Li diffusing interstitially in cubic BN (F-43m) (zinc-blende, charge state +1) was studied in HSE06 hybrid DFT, where its barrier to long-range migration in three dimensions equals 1.78 eV. P6422 TaSi2(10-11) on I4/mmm Ca4As2O(101) was studied in r²SCAN+rVV10, where its shortest film–substrate distance equals 2.60 Å and its dipole potential step across the interface equals 2.31 eV. Within r2SCAN meta-GGA, orthorhombic Tm3Fe2Ge3 (Cmcm) is found to have a ρ_calc of 9.22 g/cm³. SrMn3Al9 (C2/m) was studied in r2SCAN meta-GGA, where its maximum atomic magnetic moment μ_max equals 2.98 μB, its magnetic polarization J equals 0.00 T, its magnitude of the spin polarisation P at the Fermi energy equals 0.00 % and its FM stabilisation energy against the most favourable competing order equals -5 meV per magnetic atom. Within r2SCAN meta-GGA, tetragonal Ta2Co2RuIrZn2 (P-4m2) is found to have a G-modulus of 79.3 GPa, a tensile modulus of 213 GPa, a ν of 0.34, a ρ_calc of 13.5 g/cm³, a bulk modulus B of 222 GPa and a universal anisotropic index of 1.6. PbFCl-type CaFCl (+2.4% biaxial strain in the (001) plane) was studied in DFT (PBEsol), where its total energy per atom referenced to zero strain equals 4.603 meV per atom and its mean in-plane stress σ∥ (positive = tensile) equals 1.789 GPa. Within r2SCAN meta-GGA, monoclinic Na3LiSn2O6 (C2/m) is found to have a lithium electric field gradient (Vzz) of 0.026 ×10²¹ V/m², a lithium electric field gradient (EFG) asymmetry parameter of 0.24, an absolute value of the nuclear quadrupole coupling constant of lithium of 0.025 MHz, a highest Li NQR frequency of 0.013 MHz, a tin electric field gradient (Vzz) of 3.66 ×10²¹ V/m² and a tin electric field gradient (EFG) asymmetry parameter of 0.17. hexagonal BN(0001) with a B2 YAg(111) overlayer was studied in r²SCAN+rVV10 with HSE06 band edges (remark: this method failed a lab check: a barrier's change between two metals on one substrate), where its ΦBn equals 0.77 eV and its ΦBp equals 4.74 eV. Within PBEsol+DMFT, tetragonal Ni6AlSe2 (I4mm) (on the lattice of Ni6AlTe2) is found to have a highest long-lived on-site d-electron moment in the paramagnetic (PM) phase of 0.468 μB, a highest instantaneous on-site magnetic moment of the d electrons of 1.028 μB and a quasiparticle mass enhancement 1/Z of 1.955. BaAu5 (P6/mmm) was studied in r2SCAN meta-GGA, where its theoretical band gap including spin-orbit coupling equals 0.00 eV. Experimentally, it has a band gap of 0 eV (a metal, no gap). A S dopant on a C site (S_C) in orthorhombic LuB2C (Pbam) (1 in 8) was studied in r2SCAN meta-GGA, where its lattice parameter a equals 6.759 Å, its b lattice parameter equals 6.809 Å, its lattice parameter c equals 3.628 Å, its average distance from the impurity site to the 3 nearest atoms equals 1.859 Å and its ΔV/V (per-atom volumes) equals 3.527 %. Within r²SCAN+U+rVV10, monoclinic GeVI4 (C2/m) is found to have an absolute value of the nuclear quadrupole coupling constant of vanadium of 0.379 MHz and a highest V NQR frequency of 0.081 MHz.